DFT results

* (10-10)-oriented YZnSn surface (P63/mmc), terminated by half a plane of Y, with ZnSn beneath: r²SCAN surface energy per unit area 1.42 J/m²
* Pna21 BiInO3(100) covered by Pnma Cr3C2(001): r2SCAN+rVV10 d_min (film–substrate) 1.90 Å, interfacial dipole energy 0.326 eV
* Zr3AgN (Cmcm): r²SCAN Zr 4d electron count per atom (filled states) 2.9, centroid of the occupied Zr 4d PDOS (E_F = 0) -2.04 eV, Ag 4d electron count per atom (filled states) 9.6, centroid of the occupied Ag 4d PDOS (E_F = 0) -5.45 eV, N 2p electron count per atom (filled states) 4.1, centroid of the occupied N 2p PDOS (E_F = 0) -4.92 eV
* Cs5I4Cl (Immm): r2SCAN+rVV10 CBM effective mass 0.38 mₑ
* HfPtSi (Pnma): r²SCAN DOS at the Fermi level 0.067 per eV per atom
* CaLa2MnO6 (R-3): MACE-MPA-0 (machine-learned potential) bulk modulus B_0 125 GPa
* Hf2Te5 (P-3m1): r2SCAN+rVV10 formation energy -0.82 eV per atom
* Ca4P6O19 (P-1), (01-1) surface: r²SCAN surface energy per unit area 0.52 J/m²